Q: What does HSE06 with spin–orbit coupling give for p-type carriers in CdI2-type silicon disulfide?
A: The 600 K Seebeck coefficient when doped to 1e+18 carriers per cubic centimeter is 746 μV/K, the 600 K Seebeck coefficient when doped to 1e+19 carriers per cubic centimeter is 547 μV/K, the 600 K Seebeck coefficient when doped to 1e+20 carriers per cubic centimeter is 350 μV/K and the 600 K Seebeck coefficient when doped to 1e+21 carriers per cubic centimeter is 158 μV/K.

Q: What does r2SCAN+rVV10 give for Y6BiAs3P2 [C2/m]?
A: The G is 54.5 GPa, the elastic modulus is 133 GPa, the Poisson ratio is 0.22, the D_calc is 5.71 g/cm^3, the bulk modulus (K) is 80.8 GPa and the AU is 0.62.

Task: estimate the r2SCAN shifted to the HSE06 gap result for Li3OsH7 (lithium osmium hydride) [Cm, monoclinic].
Answer: refractive index in the long-wavelength limit 2.01, high-frequency dielectric constant 4.03, refractive index at 589 nm 2.06, zero-frequency electronic birefringence Δn(0) 0.056, Δn(589 nm) 0.062 and Abbe number Vd 30

Task: estimate the r2SCAN meta-GGA result for Y6IrCu2 [Immm].
Answer: plasma energy 1.94 eV, rms band velocity at the Fermi level 2.07 ×10⁵ m/s, ρλ 29.5 ×10⁻¹⁶ Ω m², lowest plasma frequency ωp 1.53 eV, maximum plasma frequency 2.29 eV and ρλ along the most favorable axis 21.7 ×10⁻¹⁶ Ω m²

Task: estimate the r2SCAN+rVV10 result for Au1 Br3 Cs6 I2 [C2/m, monoclinic].
Answer: calculated smallest valence-to-conduction band separation at the same k-point 3.78 eV and calculated fundamental gap including spin–orbit effects 3.62 eV

Task: estimate the r2SCAN+rVV10 result for P63/mcm Hf5Si3(0001) on P63/mmc CuS(0001).
Answer: work of separation 4.70 J/m^2, minimum distance across the interface d_min 2.43 Å and contact potential Vc -0.771 eV

Task: estimate the r2SCAN meta-GGA result for La2Ta3Si4 (lanthanum tantalum silicide) [P21/c, monoclinic].
Answer: ε2 at 0.5 eV excluding the intraband (Drude) term 44, ε2 at 0.75 eV excluding the intraband (Drude) term 40, ε2 at 1 eV excluding the intraband (Drude) term 34, ε2 at 1.25 eV excluding the intraband (Drude) term 27, ε2 at 1.5 eV excluding the intraband (Drude) term 25 and ε2 at 2 eV excluding the intraband (Drude) term 19

Q: What does HSE06 with spin–orbit coupling give for an In0.0625Al0.3125Ga0.625P/In0.25Al0.3125Ga0.4375P heterostructure on a (110) GaAs substrate?
A: The ΔEc (In0.25Al0.3125Ga0.4375P relative to In0.0625Al0.3125Ga0.625P) is 0.064 eV, the ΔEv (In0.0625Al0.3125Ga0.625P relative to In0.25Al0.3125Ga0.4375P) is 0.051 eV, the calculated bandgap of In0.0625Al0.3125Ga0.625P is 1.979 eV and the calculated bandgap of In0.25Al0.3125Ga0.4375P is 2.095 eV.

Q: What does r2SCAN meta-GGA give for Ti2NbSi2 (titanium niobium silicide) [P4/mbm, tetragonal]?
A: The elastic stiffness C11 is 350 GPa, the elastic stiffness C12 is 95.0 GPa, the elastic stiffness C13 is 107 GPa, the elastic stiffness C33 is 215 GPa, the elastic stiffness C44 is 123 GPa and the elastic stiffness C66 is 116 GPa.

Q: What does PET-MAD-S 1.6 (machine-learned potential) give for a (001)-oriented surface of Ti8Nb intermetallic [I4/mmm, tetragonal] (film thickness 4.0 Å)?
A: The surface energy σ is 1.7 J/m^2.

Task: estimate the r2SCAN meta-GGA result for M'-type yttrium tantalate.
Answer: εs 16

Task: estimate the r2SCAN with spin–orbit coupling result for Mo2Fe3Ni intermetallic [P63/mmc, hexagonal].
Answer: Mo orbital moment for magnetization along the a axis -0.003 Bohr magnetons